{"formula": "Ga2CoRu", "sg": "P4/mmm, tetragonal", "xc": "MACE-MPA-0 (machine-learned potential)", "volume of the conventional unit cell (Z = 1) [Å³]": 52.46}
{"formula": "IrFe3", "sg": "Fm-3m, cubic", "xc": "r²SCAN", "volume of the unit cell [Å³]": 203.6, "number of formula units Z": 4}